First-principles data

YRh₂–GaSb(110) interface by r2SCAN with HSE06 band edges (remark: this method failed its lab check) => barrier height ΦBn 0.24 eV, barrier height ΦBp 0.30 eV
La2YRhO6 [P21/c], Rh vacancy by HSE06 => triple acceptor level (2-/3-) above Ev 0.60 eV, triple acceptor level (2-/3-) below Ec 3.03 eV
Cs₂RaAm₂O₇ [I4/mmm, tetragonal] by HSE06 => calculated band gap 2.77 eV
PbFCl-type LaSF(001) grown on cubic ZnSe(110), fit 2 by r2SCAN+rVV10 with HSE06 band edges => valence band step from the substrate to the film -1.15 eV, conduction band step from the substrate to the film -1.14 eV
YMg₂Al₅ [I4/mmm, tetragonal] by r2SCAN => resistivity–mean free path product along the worst axis 14.4 ×10⁻¹⁶ Ω m²
Ti₃As₂ [Pnma, orthorhombic] by r2SCAN => Ti 3d PDOS per atom integrated over occupied states 3.0, band center ε_3d − EF of occupied Ti states -1.93 eV, As 4s PDOS per atom integrated over occupied states 1.5, band center ε_4s − EF of occupied As states -11.89 eV, As 4p PDOS per atom integrated over occupied states 3.9, band center ε_4p − EF of occupied As states -3.99 eV
MgNi₃H₆ [R3, rhombohedral] by r2SCAN => weight fraction released as H₂ in the first step 1.46 %
Na3BiPu2Se6 [C2/m] by r2SCAN+rVV10 shifted to the HSE06 gap => refractive index n for 589 nm light polarised normal to (001) 2.39, refractive index along the a axis at 589 nm 2.61, refractive index along the b axis at 589 nm 2.64
Ti₂Co₂Pd₂GaAl [P4̄m2, tetragonal] by PBEsol => total magnetic moment per atom 0.13 Bohr magnetons per atom
Mg₈ZnIn₅ [I4̄, tetragonal] by r2SCAN => density of electronic states at εF 0.37 per eV per atom
HfSi2O6 [C2/c] by r2SCAN => electronic part of the relative permittivity (εel) 2.89, frequency of the lowest Γ-point optical mode 73 cm⁻¹, max. Gamma-point phonon frequency (incl. LO/TO splitting) 1218 cm⁻¹
Cu₂ZnSiTe₂Se₂ [P1, triclinic] by HSE06 => cell volume per atom 24.1 A^3/atom